First-principles data

Sc2RhSi2 (No. 127)
functional: r2SCAN
unit cell volume (Z = 2): 165.6 Å³

Pb3Sn2S2Se3 (No. 166)
functional: PBE
unit cell volume (hexagonal axes): 839.0 Å³
number of atoms in the cell: 30

Ba2ZrSnO6 (No. 123)
functional: PBE
unit cell volume (Z = 1): 148.1 Å³
volume per atom: 14.81 Å³

NiMnS2 (No. 164)
functional: HSE06
unit cell volume: 63.88 Å³
number of formula units Z: 1

Hf2Nb2Zn (No. 139)
functional: HISS
unit cell volume: 190.5 Å³
number of atoms in the cell: 10
volume per atom: 19.05 Å³

Sn2Si2Ge3C (No. 35)
functional: LDA
unit cell volume: 325.3 Å³
number of formula units Z: 2

Ti3WC4 (P63/mmc)
functional: PBEsol
unit cell volume (16 atoms): 158.7 Å³

MoWS4 (No. 12)
functional: MACE-MPA-0+D3(BJ) (machine-learned potential)
unit cell volume (24 atoms): 431.4 Å³

In4Ga3P5Sb2 (R3m)
functional: r2SCAN
unit cell volume (hexagonal axes): 885.3 Å³
number of formula units Z: 3
volume per atom: 21.08 Å³

Ge4SSe2Te (Cm)
functional: rVV10
unit cell volume (32 atoms): 821.2 Å³
volume per atom: 25.66 Å³

Ca3FeRuS8 (No. 160)
functional: PBEsol
unit cell volume (hexagonal axes, Z = 3): 809.1 Å³

Cs2K2TeO5 (No. 136)
functional: r2SCAN
unit cell volume (40 atoms): 810.8 Å³
volume per atom: 20.27 Å³

CuPtTe4 (No. 10)
functional: r²SCAN+rVV10
unit cell volume: 145.6 Å³
number of formula units Z: 1

YAlSi (No. 189)
functional: PBEsol
unit cell volume (9 atoms): 171.1 Å³

Zn2Ge2As3P (No. 5)
functional: r²SCAN+rVV10
unit cell volume: 345.4 Å³
number of atoms in the cell: 16

Au2CdSnS4 (I-42m)
functional: r2SCAN
unit cell volume: 386.5 Å³
number of atoms in the cell: 16

Bi2In2Sb2S9 (No. 12)
functional: SCAN+rVV10
unit cell volume: 731.8 Å³
number of atoms in the cell: 30
volume per atom: 24.39 Å³

Na6Pb3P4S16 (No. 160)
functional: r2SCAN
unit cell volume (hexagonal axes, Z = 3): 2041 Å³
volume per atom: 23.46 Å³

GdPa4N5 (No. 129)
functional: r2SCAN
unit cell volume: 302.6 Å³
number of atoms in the cell: 20

Ba3Sr4Ge13 (P21/m)
functional: r2SCAN
unit cell volume: 1078 Å³
number of formula units Z: 2

Ag2Ta4O11 (No. 5)
functional: r2SCAN
unit cell volume: 414.1 Å³
number of formula units Z: 2

ZrMo (No. 129)
functional: SOGGA
unit cell volume (4 atoms): 72.88 Å³

LaCuS2 (No. 51)
functional: MACE-MPA-0 (machine-learned potential)
unit cell volume (8 atoms): 200.8 Å³

PbSi5N8 (No. 6)
functional: PET-MAD-S 1.6 (machine-learned potential)
unit cell volume: 159.7 Å³
number of atoms in the cell: 14
volume per atom: 11.41 Å³

Y2PdAg (No. 225)
functional: vdW-DF2
unit cell volume: 390.0 Å³
number of atoms in the cell: 16

CdZnS2 (No. 160)
functional: PET-OMat-S (machine-learned potential)
unit cell volume (hexagonal axes): 277.1 Å³
number of formula units Z: 3

Cd3Zn3TeS2Se3 (P31m)
functional: PBE
unit cell volume (Z = 1): 315.2 Å³

In2PAs (No. 156)
functional: MACE-MPA-0 (machine-learned potential)
unit cell volume: 225.1 Å³
number of formula units Z: 2

PbSnSb2 (No. 160)
functional: LDA
unit cell volume (hexagonal axes): 347.6 Å³
number of formula units Z: 3

Ca3BiMn4O12 (No. 6)
functional: r2SCAN
unit cell volume (20 atoms): 213.8 Å³
volume per atom: 10.69 Å³

Rb2AuGaH6 (No. 8)
functional: r2SCAN
unit cell volume: 363.4 Å³
number of formula units Z: 2

strontium plumbate (SrPbO3) (No. 161)
functional: r2SCAN
unit cell volume (hexagonal axes, 30 atoms): 447.6 Å³